According to DFT (r2SCAN), Y3ScFe8 [R3m] has a DOS at the Fermi level of 1.07 per eV per atom. According to DFT (r2SCAN), Ta3B4 [Immm] has a DOS at the Fermi level of 0.24 per eV per atom.